Simulation summary

formula & symmetry & functional & result \\
\hline
FeIr2 & Fmmm & r²SCAN & unit-cell volume 163.1 Å³; number of formula units Z 4 \\
ordered MoS$_{0.5}$Se$_{1.5}$ & P3m1 & LDA & unit-cell volume 112.3 Å³; number of atoms in the cell 6; volume per atom 18.71 Å³ \\
SiNbCN & R3m & PBEsol & unit-cell volume (hexagonal axes) 112.3 Å³; number of formula units Z 3; volume per atom 9.362 Å³ \\
ilmenite-type magnesium metatitanate & - & PET-OMat (a learned potential that was trained on PBE), at its own relaxed structure and not DFT's & unit-cell volume (hexagonal axes) 316.5 Å³; number of formula units Z 6 \\
Mn2NiAl3 & P4/mmm & LDA & unit-cell volume 71.28 Å³; number of formula units Z 1 \\
Ta$_{4}$Sb$_{2}$AsP & P$\bar{3}$m1 & OFR2 & unit-cell volume 153.3 Å³; number of atoms in the cell 8 \\
tetragonal BaC2 & I4/mmm & PBE & unit-cell volume (6 atoms) 140.6 Å³ \\
ω-Ta & P6/mmm & EAM (force field) & unit-cell volume 52.28 Å³; number of atoms in the cell 3 \\
tetragonal strontium stannate & - & PET-OMat-S (machine-learned potential) & unit-cell volume 275.2 Å³; number of formula units Z 4 \\
PaPtSi & P6$_{3}$/mmc & r²SCAN & unit-cell volume (6 atoms) 118.7 Å³ \\
VP & P-6m2 & r2SCAN+rVV10 & unit-cell volume 26.32 Å³; number of atoms in the cell 2 \\
WTiO$_{4}$ & I$\bar{4}$m2 & LDA & unit-cell volume (12 atoms) 127.1 Å³; volume per atom 10.59 Å³ \\
bct Sn & I4/mmm & PBEsol & unit-cell volume 52.32 Å³; number of atoms in the cell 2 \\
Al$_{3}$PAs$_{2}$ & Imm2 & r²SCAN & unit-cell volume 264.4 Å³; number of formula units Z 2 \\
beta-tin silicon & - & vdW-DF-cx & unit-cell volume 62.10 Å³; number of atoms in the cell 4 \\
BaPdCuSb2 & P4/nmm & PET-MAD-S 1.6 (machine-learned potential) & unit-cell volume (Z = 2) 240.8 Å³ \\
CuZnSi$_{3}$N$_{5}$ & P2$_{1}$ & r²SCAN & unit-cell volume 199.6 Å³; number of atoms in the cell 20 \\
La$_{12}$BiNb$_{3}$O$_{28}$ & Pm & HSE06 & unit-cell volume 670.6 Å³; number of formula units Z 1; volume per atom 15.24 Å³ \\
SmNiC$_{2}$ & Amm2 & r²SCAN & unit-cell volume 102.0 Å³; number of formula units Z 2 \\
zinc-blende GaAs & F-43m & r²SCAN & unit-cell volume 181.8 Å³; number of formula units Z 4 \\
AgGa$_{2}$Ge & P4/mmm & WC & unit-cell volume 71.91 Å³; number of atoms in the cell 4 \\
HgZn4Se2Te3 & R3m & Stillinger-Weber (force field) & unit-cell volume (hexagonal axes, 30 atoms) 813.7 Å³ \\
Al$_{8}$P$_{5}$As$_{3}$ & Pm & r²SCAN & unit-cell volume 342.3 Å³; number of formula units Z 1; volume per atom 21.39 Å³ \\
TiMo$_{2}$Ga$_{2}$ & P4/mbm & MACE-MPA-0 (machine-learned potential) & unit-cell volume (10 atoms) 154.0 Å³ \\